compound; system; method; remark; formation energy for q = +1 [eV]; formation energy for q = 0 [eV]; formation energy for q = -1 [eV]
amorphous Ta₂O₅; selenium incorporated on the tantalum site (Se_Ta), mean over sites, Fermi level at the valence band's top, against trigonal Se and bcc Ta; r²SCAN; "the same calculation in HSE06 failed its lab check; a learned potential made the glass"; 7.87; 9.71; 10.41